First-principles data

Sc3AuIn2Al3 (P-62m) was studied in TM, where its volume of the unit cell equals 175.8 Å³ and its number of atoms in the cell equals 9.

Within PET-OMat-S (machine-learned potential), trigonal Fe2Co3Ge (P-3m1) is found to have a conventional cell volume of 140.0 Å³ and a number of formula units Z of 2.

Within r2SCAN+rVV10, orthorhombic Cs2NaAl2AsSe3 (Pnma) is found to have a unit cell volume (Z = 4) of 1104 Å³.

LaH3 (Fm-3m) was studied in r²SCAN, where its unit cell volume equals 172.3 Å³ and its number of formula units Z equals 4.

Within HSE, tetragonal Hf4RhCu (P4/mmm) is found to have a conventional cell volume (6 atoms) of 113.3 Å³.

Within r2SCAN+rVV10, monoclinic ordered Sn0.5Ge0.5Se (Pm) is found to have a unit cell volume of 102.5 Å³, a number of atoms in the cell of 4 and a volume per atom of 25.62 Å³.

Within r²SCAN, monoclinic TiInC (C2/m) is found to have a conventional cell volume of 196.4 Å³, a number of atoms in the cell of 12 and a volume per atom of 16.37 Å³.

Within MACE-MPA-0 (machine-learned potential), CeO (R3m) (remark: not the ground state) is found to have a conventional cell volume (hexagonal axes) of 120.0 Å³, a number of atoms in the cell of 6 and a volume per atom of 20.01 Å³.